First-principles data

GGA-PBEsol run on CdHe2HfF6 in Fm-3m finished: volume of the conventional unit cell (Z = 4) = 597.8 Å³
r²SCAN run on SrCaO2 in P4/mmm finished: volume of the conventional unit cell (4 atoms) = 62.32 Å³